Calculated properties

| crystal | space group | case | measured | method | remark | result |
|---|---|---|---|---|---|---|
| ordered Mg0.5Hg0.5SnP2 | I-4 | - | - | PET-OMAD-S (machine-learned potential) | - | bulk modulus K 61 GPa |
| Na2Te2O5 | C2/c | Cl-on-O substitution (ClO), Wyckoff site 8f, x = 0.15, y = 0.5, z = 0.25 | - | HSE06 | further charges may be stable | ε(+/-) − Ev 3.01 eV; Ec − ε(+/-) 1.08 eV |
| m-LaNbO4 | - | - | refractive index = 2.087 (at 589 nm, least principal value) | HSE06+BSE | doubtful | binding energy Eb of the lowest-energy direct exciton 0.759 eV; E_opt (first bright exciton) 4.909 eV; real part of the complex refractive index at 589 nm with excitonic effects 2.199 |
| CsNaTe | P4/nmm | Mg-on-Na substitution (MgNa), at the allowed chemical potentials that minimize its formation energy | - | r2SCAN+rVV10 with HSE06 band edges | further charges may be stable | formation energy with the Fermi level at midgap -0.27 eV |
| BaPb2TeO6 | P21/c | - | - | r2SCAN | - | Bader volume averaged over Ba sites 24.4 Å3; Bader volume averaged over Pb sites 23.5 Å3; Bader volume averaged over Te sites 8.6 Å3; Bader volume averaged over O sites 14.6 Å3 |
| LaNiCuIn5 | Imm2 | - | - | r2SCAN | - | plasma frequency ωp 4.04 eV; vF,rms 6.01 ×10⁵ m/s; electrical resistivity times electron MFP 19.6 ×10⁻¹⁶ Ω m²; ħω_p,min 3.56 eV; maximum plasma frequency 4.58 eV; ρ0λ along the best axis 16.0 ×10⁻¹⁶ Ω m² |
| Ta3MnGa2C2 | P3m1 | - | - | r2SCAN | - | Fermi-level DOS including spin-orbit effects 0.35 per eV per atom |
| monoclinic HfO2 | - | interstitial N (N_i) diffusion, triply positive | - | HSE06 | In earlier runs, with structures that HSE06 relaxed itself, its barrier was 1.56 eV, so r2SCAN's may not suit this or the later methods; this method missed its lab check | migration energy within the (1 0 0) plane 1.44 eV |